According to HSE06 hybrid DFT, Ba2InO4 (I4/mmm) has a calculated single-spin-channel band gap of 5.14 eV.